First-principles data

Crystal & Space group & System & Functional & Remark & Result \\
\hline
BaYCu₁₀ & Pmmm & - & r2SCAN meta-GGA & - & free-carrier plasma energy without interband screening 4.67 eV; lowest unscreened intraband plasma energy over electric-field directions 3.59 eV; first (lowest) plasmon energy 10.09 eV; plasmonic quality factor −ε_1/ε_2 at 633 nm 0.74; solar-weighted absorptance of an optically thick sample 31 %; daylight transmission at 10 nm thickness 40 % \\
Zr₃AlN₂ & P6₃/mmc & Nb_{Zr} (6-fold site), site fraction 1/24 & optPBE-vdW & - & D(E) averaged from about 0.4 eV below to about 0.4 eV above E_F 0.451 states/eV per atom \\
PbLa3VO8 & Cmcm & at 300 K & r2SCAN meta-GGA & - & lattice thermal conductivity 2.3 W/mK; lattice thermal conductivity κ_pure of isotopically pure material 2.3 W/mK; phonon thermal conductivity κ_ph in grains of size 100 nm 1.9 W/mK; lattice component of thermal diffusivity 1.1 mm²/s; constant-volume volumetric heat capacity ρc_v 2.11 MJ/(m³ K); heat-capacity-weighted anharmonic linewidth (% of frequency) 2.7 \\
Rh2RuO6 & P42/mnm & - & HSE06 hybrid DFT & - & maximum absolute site-projected moment within Ru spheres 0.92 μB; maximum absolute site-projected moment within Rh spheres 0.41 μB \\
C₈H₇BrO & Cc & - & r2SCAN+rVV10 & - & electron DOS mass m_de 16 mₑ; effective density of states at the conduction band edge at room temperature 1.6e+21 per cm³; energy distance from the lowest conduction band to the next 0.00 eV; effective mass (holes) 31 mₑ; DOS effective mass m*_DOS (holes) 18 mₑ; hole effective density of states (Nv) at room temperature 1.9e+21 per cm³ \\
Ca₂CdAs₂ & Cmc2₁ & conduction electrons & r2SCAN + SOC & - & peak relaxation-time-normalized power factor at room temperature 7.6 ×10¹⁰ W/(m K² s); peak relaxation-time-normalized power factor at 600 K 23 ×10¹⁰ W/(m K² s); peak relaxation-time-normalized power factor at 900 K 40 ×10¹⁰ W/(m K² s) \\
Nb₂CuGa & P4/mmm & - & r2SCAN meta-GGA & - & 400–700 nm absorption cross section per volume of a sphere in water in the small-particle limit 13 μm²/μm³; 700–1350 nm absorption cross section per volume of a sphere in water in the small-particle limit 5.7 μm²/μm³ \\
DyThNi₄(111) slab & Pmmm & - & r2SCAN meta-GGA & - & work function φ 3.49 eV \\
RbLiCoCl₄ & P2₁/m & - & r2SCAN+U+rVV10 & - & distance to the convex hull 51 meV per atom; volumetric mass density 2.81 g/cm^3 \\
Ta₂WN₃ & P3 & biaxially strained by -1.5% in the (0001) plane & r2SCAN meta-GGA & - & lattice strain perpendicular to the (0001) planes 0.984 % \\
Pd₂IrTe₄ & C2/m & - & r2SCAN meta-GGA & - & nearest-neighbour Pd–Te distance 2.68 angstrom; nearest-neighbour Ir–Te distance 2.70 angstrom \\
CsLaO2 & R-3m & - & PET-MAD-S 1.6 (machine-learned potential) & - & bulk modulus B 73 GPa \\
Zr₃Cu & P4/mmm & - & HISS & - & lowest optical phonon frequency at Γ (imaginary shown as negative) 104.8 cm⁻¹ \\
Sr₂PtBi₂ & C2/m & - & r2SCAN+rVV10 & - & average QTAIM atomic volume of Sr 20.8 Å³; average QTAIM atomic volume of Pt 30.9 Å³; average QTAIM atomic volume of Bi 38.8 Å³ \\
Y₃ScAl₈ & R3m & - & r2SCAN meta-GGA & - & average interband ε₂ between 800 and 2500 nm 29 \\
La₆AsP₃Se₂ & C2 & - & HSEsol+SOC & - & D(E) averaged from about 0.4 eV below to about 0.4 eV above E_F 0.267 states/eV per atom; excess enthalpy over a mechanical mixture of Immm La₃As₂Se and Immm La₃P₂Se 1.031 meV per atom \\
MgV₃(SO₄)₆ & P1 & - & r2SCAN+U & - & valence-band hole effective mass at an angle of 5° to a 14 mₑ; hole effective mass at 5° from the normal to the ac plane 43 mₑ \\
YCu2As2 & P-3m1 & (11-20) surface, 6.0 Å film & HSE06 hybrid DFT & doubtful: it includes the strain energy of another functional's geometry & surface formation energy 0.99 J/m2 \\
L12 titanium trialuminide & - & - & r2SCAN meta-GGA & - & TCR at room temperature 0.41 % per K; ρ(77 K) 0.86 micro-ohm cm; ρ_wire (8 nm, 300 K, best of three axes) 23 micro-ohm cm; electronic mean free path λ at room temperature weighted by contribution to the current 9.3 nm; Drude lifetime τ_D at room temperature 12 fs; electronic thermal conductivity from the Wiedemann–Franz law at room temperature 68 W/mK \\
NaAgMoO₄ & Pnma & - & r2SCAN meta-GGA & - & V/N 14.6 Å3/atom \\
Cs₆WCl₁₂ & R-3 & - & r2SCAN+rVV10 & - & Cs 5p electron count per atom (filled states) 6.0; normalized first moment of the occupied Cs 5p projected density of states about the VBM -6.15 eV; W 5d electron count per atom (filled states) 4.2; Cl 3p electron count per atom (filled states) 5.5; normalized first moment of the occupied Cl 3p projected density of states about the VBM -1.49 eV \\
La3CBi & Cmmm & - & r2SCAN+rVV10 & - & total m_s (with SOC) 0.51 μB per formula unit \\
NbPS & Immm & - & r2SCAN meta-GGA & - & enthalpy of formation -0.96 eV atom⁻¹ \\
ordered Cd₀.₅Hg₀.₅Se₀.₅Te₀.₅(010) slab & Pmc2₁ & slab thickness = 7.7 Å & BEEF-vdW & - & calculated smallest valence-to-conduction band gap at the same k-point 0.871 eV \\